CmSF in P4/nmm
functional: r2SCAN meta-GGA
distance to the next valence band of its spin: 0.00 eV

SnNpTlBr₆ in P3̄1c
functional: r2SCAN+rVV10
distance to the next valence band of its spin: 0.00 eV
distance to the valence top of the other spin: 0.78 eV

CuTiF6 in P-1
functional: r2SCAN meta-GGA
distance to the next valence band of its spin: 0.82 eV

K3Mo2Br9 in P63/m
functional: r2SCAN+U+rVV10
distance to the next valence band of its spin: 0.00 eV

Sr₂N₂Br in C2/c
functional: r2SCAN meta-GGA
distance to the next valence band of its spin: 0.00 eV

SrGdCuSe3 in Pnma
functional: r2SCAN+rVV10
distance to the next valence band of its spin: 0.01 eV

Co₃B₇O₁₃Br in F222
functional: r2SCAN+U
distance to the next valence band of its spin: 0.00 eV

RbLiCoBr4 in P21/m
functional: r2SCAN+U+rVV10
distance to the next valence band of its spin: 0.30 eV

MnCa₃O₄ in Cmmm
functional: r2SCAN+U
distance to the next valence band of its spin: 0.00 eV

VCdRb₂Cl₆ in Fm3̄m
functional: r2SCAN+U+rVV10
distance to the next valence band of its spin: 0.02 eV

ThCu₂AgCl₈ in P1̄
functional: r2SCAN+rVV10
distance to the next valence band of its spin: 0.04 eV

OsCs₃O₅ in Cmcm
functional: r2SCAN meta-GGA
distance to the next valence band of its spin: 1.59 eV